First-principles data

According to r²SCAN with HSE06 band edges, Mn on Sn's site in Bi12SnO20 in I23 (remark: Its formation energy is below zero at every Fermi level, so either the crystal takes up this defect in bulk, or a competing phase that would limit it isn't listed) has a no-phonon line energy for hole trapping by the defect in charge state -2 of 2.19 eV, a relaxation energy for hole capture in charge state -2 of 1.20 eV, an average phonon energy for hole capture in charge state -2 of 41 meV, a lower limit of the Huang-Rhys parameter for hole capture at q = -2 of 29.4, a ΔE_b (classical, nonradiative hole capture, q = -2) of 0.20 eV and a luminescence peak if a centre of charge -2 captures a hole radiatively of 0.99 eV.

According to r²SCAN with HSE06 band edges, sulfur replacing fluorine (S_F) in SrMgF4 in Cmc2_1, #36 (on the 4a site, fractional coordinates 0, 0.08, 0.57) (remark: further charges may be stable) has a ZPL energy for electron capture by the 0 charge state of 4.63 eV, a Franck–Condon shift for electron capture at charge 0 of 1.72 eV, a mean phonon energy of the q → q − 1 electron-capture transition with q = 0 of 41 meV, a lower bound on the Huang–Rhys factor S for electron capture in charge state 0 of 41.8, a classical ΔE_b for nonradiative electron capture at charge 0 of 1.23 eV and a luminescence peak if a centre of charge 0 captures an electron radiatively of 2.91 eV.

According to r²SCAN with HSE06 band edges, a hafnium-site vacancy (V_Hf) in orthorhombic-II HfO2 has a ZPL energy for electron capture by the -3 charge state of 2.89 eV, a Franck–Condon shift for electron capture at charge -3 of 1.06 eV, a mean phonon energy of the q → q − 1 electron-capture transition with q = -3 of 50 meV, a lower bound on the Huang–Rhys factor S for electron capture in charge state -3 of 21.2, a classical ΔE_b for nonradiative electron capture at charge -3 of 0.80 eV and a luminescence peak if a centre of charge -3 captures an electron radiatively of 1.84 eV.

At the r²SCAN with HSE06 band edges level, interstitial Li in PtF4 in Fdd2 shows a no-phonon line energy for hole trapping by the defect in charge state 0 of 2.32 eV, a relaxation energy for hole capture in charge state 0 of 0.30 eV, an average phonon energy for hole capture in charge state 0 of 57 meV, a lower limit of the Huang-Rhys parameter for hole capture at q = 0 of 5.3, a ΔE_b (classical, nonradiative hole capture, q = 0) of 3.34 eV and a luminescence peak if a centre of charge 0 captures a hole radiatively of 2.01 eV.